compound & symmetry & theory & cell volume [Å³] & number of formula units Z \\
\hline
LiBiSe$_{2}$ & Fd$\bar{3}$m, no. 227 & HSEsol & 1496 & 16 \\